In5AgSe8 (P-42m)
functional: r2SCAN+rVV10
constant-volume heat capacity (Cv, 50 K): 150 J/(mol K)
constant-volume heat capacity (Cv, 100 K): 255 J/(mol K)
constant-volume heat capacity (Cv, 200 K): 319 J/(mol K)
constant-volume heat capacity (Cv, 298 K): 335 J/(mol K)
constant-volume heat capacity (Cv, 600 K): 346 J/(mol K)
constant-volume heat capacity (Cv, 1000 K): 347 J/(mol K)

MnZnTe2 (R3m)
functional: r2SCAN+rVV10
vibrational entropy S_vib at T = 50 K: 31.6 J/(mol K)
vibrational entropy S_vib at T = 100 K: 72.0 J/(mol K)
vibrational entropy S_vib at T = 200 K: 130.4 J/(mol K)
vibrational entropy S_vib at T = 298 K: 168.0 J/(mol K)
vibrational entropy S_vib at T = 600 K: 236.4 J/(mol K)
vibrational entropy S_vib at T = 1000 K: 286.8 J/(mol K)

PtMn2Zr3 (P4/mmm)
functional: r²SCAN
energy above the convex hull: 133 meV/atom
cohesive energy per atom: 5.23 eV/atom
DOS at E_F: 1.00 per eV per atom
unenhanced Sommerfeld coefficient γ: 14.10 mJ/(mol K²)
ρ_calc: 8.59 g/cm3
formation energy E_f calculated with spin–orbit coupling (SOC): -0.361 eV/atom

Ca2MgS3 (P-3m1)
functional: PBEsol
constant-pressure heat capacity (Cp) at 300 K: 139.92 J/(mol K)
S_298.15: 163.68 J/(mol K)
orientationally averaged refractive index in the long-wavelength limit: 2.317
birefringence n_∥ − n_⊥ relative to the optic axis: 0.006

TaWSi (Pnma)
functional: r²SCAN
energy above the convex hull: 62 meV/atom
cohesive energy per atom: 7.25 eV/atom
DOS at E_F: 0.53 per eV per atom
unenhanced Sommerfeld coefficient γ: 3.78 mJ/(mol K²)
ρ_calc: 14.13 g/cm3
formation energy E_f calculated with spin–orbit coupling (SOC): -0.383 eV/atom

Ni2HfSi2 (I4/mmm)
functional: PBEsol
frequency of the lowest Γ-point optical mode (negative values denote imaginary frequencies): 139.5 cm⁻¹
mean linear expansion coefficient α at 300 K: 8.838 10⁻⁶/K
Grüneisen coefficient at a temperature of 300 K: 1.813
constant-pressure heat capacity (Cp) at 300 K: 111.70 J/(mol K)
S_298.15: 132.75 J/(mol K)

V2Pt3 (I4/mmm)
functional: r²SCAN
energy above the convex hull: 29 meV/atom
cohesive energy per atom: 5.89 eV/atom
DOS at E_F: 0.65 per eV per atom
unenhanced Sommerfeld coefficient γ: 7.65 mJ/(mol K²)
ρ_calc: 15.83 g/cm3
formation energy E_f calculated with spin–orbit coupling (SOC): -0.599 eV/atom

Ni2CoTi (P4/mmm), -1% equibiaxial strain in (001)
functional: PBEsol+DMFT
γ_el: 21.056 mJ/(mol K²)